Simulation summary

Nb2Mn3Co (P63/mmc), double counting: fixed, bands: r2scan, kelvin: 300 by r2SCAN+DMFT at 300 K with a fixed double counting, paramagnetic => paramagnetic DMFT band gap 0.0 eV, maximum single-axis long-lived local moment of the paramagnetic phase from DMFT 0.37 μ_B, max. local √⟨m_z²⟩ (DMFT) 2.13 μ_B
Zr2TiC2 (C2/m, No. 12) by PBEsol+DMFT at 600 K with a fixed double counting, paramagnetic => paramagnetic DMFT band gap 0.0 eV, DMFT mass enhancement 1.10, Sommerfeld parameter γ per f.u. in dynamical mean-field theory (DMFT) 5.4 mJ/(mol K²), max. local √⟨m_z²⟩ (DMFT) 1.54 μ_B, maximum single-axis long-lived local moment of the paramagnetic phase from DMFT 0.10 μ_B
NaRh2O4 (Fd-3m, No. 227), u: 5.3, double counting: following, bands: r2scan, kelvin: 600 by r2SCAN+DMFT at 600 K with U = 5.3 eV, paramagnetic => paramagnetic DMFT band gap 0.0 eV, DMFT mass enhancement 1.26, Sommerfeld parameter γ per f.u. in dynamical mean-field theory (DMFT) 28.9 mJ/(mol K²), maximum single-axis long-lived local moment of the paramagnetic phase from DMFT 0.23 μ_B, max. local √⟨m_z²⟩ (DMFT) 1.19 μ_B
V2CrC2 (I4/mmm, No. 139), u: 6.0, j: 0.45, double counting: fixed, bands: pbesol, kelvin: 600 by PBEsol+DMFT at 600 K with U = 6 eV, J = 0.45 eV and a fixed double counting, paramagnetic => paramagnetic DMFT band gap 0.0 eV, DMFT mass enhancement 1.50, Sommerfeld parameter γ per f.u. in dynamical mean-field theory (DMFT) 13.1 mJ/(mol K²), maximum single-axis long-lived local moment of the paramagnetic phase from DMFT 0.73 μ_B, max. local √⟨m_z²⟩ (DMFT) 2.08 μ_B
dicobalt silicide (Co2Si) (I4/mcm, No. 140), double counting: fixed, bands: pbesol, kelvin: 600 by PBEsol+DMFT at 600 K with a fixed double counting, paramagnetic => paramagnetic DMFT band gap 0.0 eV, DMFT mass enhancement 1.90, Sommerfeld parameter γ per f.u. in dynamical mean-field theory (DMFT) 27.0 mJ/(mol K²), maximum single-axis long-lived local moment of the paramagnetic phase from DMFT 0.39 μ_B, max. local √⟨m_z²⟩ (DMFT) 1.42 μ_B [measured: Co2Si (Pnma): band gap 0 eV (metallic, no gap)]
trimanganese silicide (Mn3Si) (Pm-3m, No. 221), double counting: fixed, kelvin: 600 by r2SCAN+DMFT at 600 K with a fixed double counting, paramagnetic => paramagnetic DMFT band gap 0.0 eV, max. local √⟨m_z²⟩ (DMFT) 2.58 μ_B [measured: Mn3Si (Fm-3m): band gap 0 eV (metallic, no gap)]
FeRh3Bi12 (R-3, No. 148), double counting: fixed, bands: pbesol, kelvin: 600 by PBEsol+DMFT at 600 K with a fixed double counting, paramagnetic => paramagnetic DMFT band gap 0.0 eV, DMFT mass enhancement 1.67, Sommerfeld parameter γ per f.u. in dynamical mean-field theory (DMFT) 41.0 mJ/(mol K²), maximum single-axis long-lived local moment of the paramagnetic phase from DMFT 1.17 μ_B, max. local √⟨m_z²⟩ (DMFT) 1.97 μ_B
NiPd4Se (Cmmm, No. 65), double counting: fixed, bands: pbesol, kelvin: 600 by PBEsol+DMFT at 600 K with a fixed double counting, paramagnetic => paramagnetic DMFT band gap 0.0 eV, maximum single-axis long-lived local moment of the paramagnetic phase from DMFT 0.80 μ_B, max. local √⟨m_z²⟩ (DMFT) 1.05 μ_B
bunsenite (nickelous oxide), double counting: following, kelvin: 600 by r2SCAN+DMFT at 600 K, paramagnetic => paramagnetic DMFT band gap 5.0 eV, maximum single-axis long-lived local moment of the paramagnetic phase from DMFT 1.88 μ_B, max. local √⟨m_z²⟩ (DMFT) 1.91 μ_B [measured: NiO (Fm-3m): band gap 3.6 eV (direct)]
Mo3Fe2C (P4_132, No. 213), double counting: fixed, bands: r2scan, kelvin: 600 by r2SCAN+DMFT at 600 K with a fixed double counting, paramagnetic => paramagnetic DMFT band gap 0.0 eV, maximum single-axis long-lived local moment of the paramagnetic phase from DMFT 1.11 μ_B, max. local √⟨m_z²⟩ (DMFT) 2.14 μ_B
L12 triiron aluminide by PBEsol+DMFT at 600 K with a fixed double counting, paramagnetic => paramagnetic DMFT band gap 0.0 eV, DMFT mass enhancement 4.11, Sommerfeld parameter γ per f.u. in dynamical mean-field theory (DMFT) 116.6 mJ/(mol K²), max. local √⟨m_z²⟩ (DMFT) 2.25 μ_B, maximum single-axis long-lived local moment of the paramagnetic phase from DMFT 1.65 μ_B [measured: Fe3Al (Fm-3m): band gap 0 eV (metallic, no gap)]
Co5Ga (C2/m), double counting: fixed, kelvin: 600 by r2SCAN+DMFT at 600 K with a fixed double counting, paramagnetic => paramagnetic DMFT band gap 0.0 eV
Mn5Os3 (Cmmm, No. 65) by r2SCAN+DMFT at 600 K with a fixed double counting, paramagnetic => paramagnetic DMFT band gap 0.0 eV, max. local √⟨m_z²⟩ (DMFT) 2.54 μ_B, DMFT local moment m_loc on long timescales 1.60 μ_B